First-principles data

Ba₃Mn₂O₈ (R3̄m) by r2SCAN+U → mean phonon frequency ⟨ω⟩ for Ba atoms 95 cm^-1, mean phonon frequency ⟨ω⟩ for Mn atoms 367 cm^-1, mean phonon frequency ⟨ω⟩ for O atoms 388 cm^-1
K₂Co(H₂P₂O₇)₂·2H₂O (P1̄) by r2SCAN+U → mean phonon frequency ⟨ω⟩ for K atoms 104 cm^-1, mean phonon frequency ⟨ω⟩ for Co atoms 202 cm^-1, mean phonon frequency ⟨ω⟩ for H atoms 1631 cm^-1, mean phonon frequency ⟨ω⟩ for P atoms 633 cm^-1, mean phonon frequency ⟨ω⟩ for O atoms 497 cm^-1